Simulation summary

r2SCAN+U run on V3O4F2 [P-1] finished: formation energy per atom = -2.72 eV atom⁻¹